Calculated properties

r2SCAN+rVV10 gives Gd(SH)$_2$Br (P2$_1$/m) a hole mass (along b) of 0.57 m_e, a hole mass (normal to the bc plane) of 2.3 m_e and a hole mass (along c) of 6.3 m_e. r2SCAN+U gives BaV6O11 (Cmcm) a hole mass (along c) of 3.9 m_e, a hole mass (along b) of 4.1 m_e and a hole mass (along a) of 5.7 m_e. r2SCAN predicts that Pr$_4$Si$_2$O$_7$Se$_3$ (I4$_1$/amd) has a hole mass (in the ab plane) of 1.4 m_e and a hole mass (along c) of 0.97 m_e. r2SCAN+rVV10 gives Rb$_{12}$O$_5$F$_2$ (C2/m) a hole mass (along b) of 4.8 m_e and a hole mass (at 3° from a) of 5.4 m_e. r2SCAN+rVV10 predicts that P$_4$O$_7$ (P2$_1$/c) has a hole mass (at 3° from [10−1]) of 1.7 m_e, a hole mass (along b) of 2.3 m_e and a hole mass (at 25° from the normal to the bc plane) of 7.2 m_e. r2SCAN predicts that copper metaborate B2CuO4 has a hole mass (in the ab plane) of 3.8 m_e and a hole mass (along c) of 2.0 m_e. r2SCAN gives Bi$_7$O$_5$F$_{11}$ (C2) a hole mass (normal to the ab plane) of 3.2 m_e and a hole mass (along a) of 24 m_e. r2SCAN+rVV10 predicts that Tl$_4$Dy$_3$BiS$_8$ (R$\bar{3}$m) has a hole mass (in the ab plane) of 0.59 m_e and a hole mass (along c) of 0.23 m_e.